Simulation summary

Q: What does r2SCAN meta-GGA give for Al2GaNP2 (P3m1)?
A: The atomic volume is 16.9 Å3/atom.

Task: estimate the PBEsol+D3(BJ) result for LaH2Br (R-3m).
Answer: atomic volume 17.2 Å3/atom

Q: What does r2SCAN meta-GGA give for Hf3CaNa2O8 (R3m)?
A: The E_form is -3.25 eV per atom.

Task: estimate the r2SCAN meta-GGA result for RhGaCa2O6 (P21/c).
Answer: elastic shear modulus 77.8 GPa, Young modulus 203 GPa, Poisson's ratio (μ) 0.31, crystallographic density Dx 5.22 g/cm^3, bulk modulus −V(∂P/∂V) 177 GPa and universal anisotropy factor AU 0.10